DFT results

Calculations on a neutral tin monovacancy in Pb2Sn2SSe3 (R-3m) (pure-element reservoirs, 32-atom supercell) with rSCAN (remark: doubtful: it includes the strain energy of another functional's geometry) yield a formation enthalpy of 0.94 eV.

Calculations on a neutral oxygen monovacancy in Ca2HfTiO6 (P2_1/c) (O-rich growth conditions) with r2SCAN yield a formation enthalpy of 6.80 eV.

With r2SCAN, we obtain for neutral hydrogen in an interstitial position in HfTaC2 (R-3m) (pure-element reservoirs, 28-atom supercell) a formation enthalpy of 1.74 eV.

With HSE06, we obtain for a neutral Se interstitial in YZrPSe (R3m) (28-atom cell, from the pure elements) (remark: doubtful: it includes the strain energy of another functional's geometry) a formation enthalpy of 2.21 eV.

Calculations on neutral phosphorus on the tellurium site (site 2 of 2) in La4SnPTe2 (P2/m) (pure-element reservoirs, 32-atom supercell) with HSE06 (remark: doubtful: it includes the strain energy of another functional's geometry) yield a formation enthalpy of 0.46 eV.

Calculations on a neutral indium monovacancy (site 3 of 7) in In7PAs4Sb2 (R3m) (pure-element reservoirs, 42-atom supercell) with r2SCAN+rVV10 (remark: doubtful: it includes the strain energy of another functional's geometry) yield a formation enthalpy of 2.06 eV.

Calculations on neutral interstitial fluorine in AgF (P6_3/mmc) (36-atom simulation cell, F-rich chemical potentials) with HSE06 (remark: doubtful: it includes the strain energy of another functional's geometry) yield a formation enthalpy of 0.63 eV.

Calculations on neutral interstitial bromine in CsSn2Br5 (Fmmm) (pure-element reservoirs, 32-atom supercell) with r2SCAN+D3(BJ)-ATM (remark: doubtful: it includes the strain energy of another functional's geometry) yield a formation enthalpy of 0.77 eV.

With r2SCAN+rVV10, we obtain for a neutral selenium monovacancy in PtSe2 (R-3m) (Wyckoff position 6c at (0, 0, 0.21), Se-rich limit) a formation enthalpy of 2.15 eV.

With r2SCAN, we obtain for a neutral carbon monovacancy in MAX-phase V2GaC (C-rich growth conditions) a formation enthalpy of 2.47 eV.

Calculations on a neutral sulfur monovacancy (next to 3 Cd and 1 Zn) in Cd2HgZnS4 (P1) (pure-element reservoirs, 32-atom supercell) with PBEsol+D3 (remark: doubtful: it includes the strain energy of another functional's geometry) yield a formation enthalpy of 3.56 eV.

With SevenNet-0 (machine-learned potential), we obtain for a neutral calcium monovacancy in Ca2Rh3P (R-3m) (pure-element reservoirs, 24-atom supercell) a formation enthalpy of 1.76 eV.

Calculations on a neutral silicon monovacancy (site 4 of 4) in GeSi7 (P2/c) (32-atom simulation cell, Si-rich chemical potentials) with LDA (remark: doubtful: it includes the strain energy of another functional's geometry) yield a formation enthalpy of 3.97 eV.

Calculations on a neutral titanium monovacancy in TiPd3 (I4/mmm) (32-atom simulation cell, Pd-rich chemical potentials) with MACE-MPA-0 (machine-learned potential) yield a formation enthalpy of 0.96 eV.

Calculations on a neutral Mg vacancy in MgPt3 (Pm-3m) (Mg-rich) with r2SCAN yield a formation enthalpy of 3.23 eV.

With LDA+SOC, we obtain for a neutral tellurium monovacancy (site 1 of 5) in Sb4SeTe5 (Cm) (pure-element reservoirs, 30-atom supercell) (remark: doubtful: it includes the strain energy of another functional's geometry) a formation enthalpy of 1.49 eV.